Simulation summary

At the r2SCAN+rVV10 level, Cs₂Mn₃Se₄ in Ibam (for T = 300 K) shows a heat-carrier mean free path (median) of 16 nm, a median group velocity of heat-carrying phonons of 1.5 km/s and a median lifetime of heat-carrying phonons of 11 ps.
According to r2SCAN+rVV10, AlSe in P6₃/mmc (for T = 300 K) has a heat-carrier mean free path (median) of 96 nm, a median group velocity of heat-carrying phonons of 2.4 km/s and a median lifetime of heat-carrying phonons of 37 ps.
According to r2SCAN+rVV10, Ca₃Se₂S in P-3m1 (for T = 300 K) has a heat-carrier mean free path (median) of 32 nm, a median group velocity of heat-carrying phonons of 2.5 km/s and a median lifetime of heat-carrying phonons of 13 ps.
According to r2SCAN+U, SrVO(PO₄) in C2/c (for T = 600 K) has a heat-carrier mean free path (median) of 3.3 nm, a median group velocity of heat-carrying phonons of 3.0 km/s and a median lifetime of heat-carrying phonons of 1.3 ps.
At the r2SCAN level, Sc₆MoO₁₂ in R-3 (for T = 600 K) shows a heat-carrier mean free path (median) of 15 nm, a median group velocity of heat-carrying phonons of 4.1 km/s and a median lifetime of heat-carrying phonons of 2.4 ps.
At the r2SCAN+U level, MnSiF₆ in R-3 (for T = 300 K) shows a heat-carrier mean free path (median) of 19 nm, a median group velocity of heat-carrying phonons of 3.1 km/s and a median lifetime of heat-carrying phonons of 5.7 ps.
At the r2SCAN+rVV10 level, K₂NaAlP₂ in Ibam (for T = 300 K) shows a heat-carrier mean free path (median) of 25 nm, a median group velocity of heat-carrying phonons of 2.6 km/s and a median lifetime of heat-carrying phonons of 8.2 ps.
At the r2SCAN level, Na₃WO₄Cl in P4/nmm (for T = 300 K) shows a heat-carrier mean free path (median) of 5.0 nm and a median lifetime of heat-carrying phonons of 2.6 ps.
At the r2SCAN level, CuPtPS₂ in Cmc2₁ (for T = 600 K) shows a heat-carrier mean free path (median) of 60 nm, a median group velocity of heat-carrying phonons of 2.7 km/s and a median lifetime of heat-carrying phonons of 19 ps.
According to r2SCAN, Ta in P-421m (at 600 K) has a heat-carrier mean free path (median) of 18 nm, a median group velocity of heat-carrying phonons of 1.9 km/s and a median lifetime of heat-carrying phonons of 9.2 ps.
At the r2SCAN+rVV10 level, ordered Sn₀.₅Ge₀.₅Se₂ in P-42c (for T = 300 K) shows a heat-carrier mean free path (median) of 21 nm, a median group velocity of heat-carrying phonons of 1.5 km/s and a median lifetime of heat-carrying phonons of 13 ps.
According to r2SCAN+U, Y2FeCrO6 in P21/c (at 600 K) has a heat-carrier mean free path (median) of 24 nm, a median group velocity of heat-carrying phonons of 3.6 km/s and a median lifetime of heat-carrying phonons of 4.8 ps.